{"formula": "Mg2BrCl3", "sg": "R-3m, #166", "case": "point defect Vac(Br)", "xc": "HSE06 hybrid DFT", "remark": "further charges may be stable", "(0/1+) CTL above the VBM [eV]": 4.50, "(0/1+) CTL below the CBM [eV]": 2.02, "(1-/0) CTL above the VBM [eV]": 4.90, "(1-/0) CTL below the CBM [eV]": 1.62}
{"formula": "C14H26N2O12Zn", "sg": "P-1", "case": "electrons", "xc": "HSE06+SOC", "remark": "The electrons are so heavy that they may hop rather than move in bands, which the calculation assumes", "(PF/τ)_max (300 K) [×10¹⁰ W/(m K² s)]": 6.9, "(PF/τ)_max (600 K) [×10¹⁰ W/(m K² s)]": 7.8, "(PF/τ)_max (900 K) [×10¹⁰ W/(m K² s)]": 6.9}
{"formula": "GaAuFr", "sg": "Cmce, #64", "xc": "r2SCAN meta-GGA", "imaginary part of the interband dielectric function at 0.5 eV": 19, "imaginary part of the interband dielectric function at 0.75 eV": 37, "imaginary part of the interband dielectric function at 1 eV": 22, "imaginary part of the interband dielectric function at 1.25 eV": 32, "imaginary part of the interband dielectric function at 1.5 eV": 14, "imaginary part of the interband dielectric function at 2 eV": 12}
{"formula": "PbZnO2", "sg": "Cmcm", "xc": "r²SCAN+rVV10", "phonon MFP at 50% of cumulative κL at room temperature from the Boltzmann transport equation with r2SCAN [nm]": 30.9, "proportion of heat-carrying phonon scattering due to four-phonon interactions in an r2SCAN BTE calculation at room temperature [%]": 12.2}
{"formula": "(110)-oriented Mn3Tm2Si5 surface", "sg": "P4/mnc, #128", "case": "Tm termination above Si and Mn and, on the other side, Mn termination above Si", "xc": "r2SCAN meta-GGA", "surface energy γ̄ (mean of top and bottom surfaces) [J m⁻²]": 1.80, "tensile surface stress averaged over both faces and all in-plane directions [N/m]": 1.3}
{"formula": "Hf4AlGe7", "sg": "I-4m2", "xc": "r2SCAN meta-GGA", "⟨V_Bader⟩(Hf) [Å3]": 14.5, "⟨V_Bader⟩(Al) [Å3]": 12.2, "⟨V_Bader⟩(Ge) [Å3]": 20.3}
{"formula": "Al6ZnAg3", "sg": "P-3m1, #164", "xc": "r2SCAN meta-GGA", "unscreened Drude plasma frequency ħω_p [eV]": 6.78, "unscreened plasma energy (minimum over polarisation directions) [eV]": 6.26, "energy of the lowest plasmon mode [eV]": 12.56, "plasmonic quality factor −ε1/ε2 at 633 nm": 1.3, "absorptance averaged over the solar spectrum in the opaque limit [%]": 17, "luminous transmittance T_lum for a 10 nm thin film [%]": 12}
{"formula": "zinc-blende beryllium sulphide", "sg": "F-43m, #216", "case": "-2% biaxial strain in the (110) plane", "xc": "PET-OMat-S (machine-learned potential)", "E(ε) − E(0) [meV atom⁻¹]": 7.840, "average in-plane stress (tensile positive) [GPa]": -4.458}
{"formula": "GaZn3Sc4", "sg": "R-3m, #166", "xc": "r2SCAN meta-GGA", "formation energy from the elements [eV/atom]": -0.48}
{"formula": "ZnLa2", "sg": "C2/m, #12", "xc": "r2SCAN meta-GGA", "density of states at the Fermi level [per eV per atom]": 0.92}
{"formula": "Ti3GeO8", "sg": "C222, #21", "xc": "Boltzmann equation in r²SCAN", "off-diagonal fraction κOD/κL at room temperature (BTE, r2SCAN) [%]": 6.88, "ratio of largest to smallest principal lattice thermal conductivity at room temperature from the phonon Boltzmann equation at the r²SCAN level": 1.45, "lowest directional κL at room temperature (r2SCAN, phonon BTE) [W/m-K]": 8.87, "mean relative phonon linewidth at room temperature (BTE, r2SCAN) [%]": 2.56, "mean phonon thermal conductivity at room temperature calculated with the r2SCAN functional [W/m-K]": 11.5}
{"formula": "Ca2Ta2O7", "sg": "Cmc21", "case": "(010) surface, ending in CaO over O", "xc": "r2SCAN meta-GGA", "out-of-plane displacement of outer oxygen atoms (positive away from the slab centre) [Å]": -0.02, "out-of-plane displacement of outer calcium atoms (positive away from the slab centre) [Å]": -0.65}